DFT results

ScIn₂CrO₆ [R3]; GGA-PBEsol; cell volume V (hexagonal axes) 345.2 Å³; number of formula units Z 3
ScSiBi4 [P-1]; r2SCAN+rVV10; conventional cell volume (Z = 12) 2144 Å³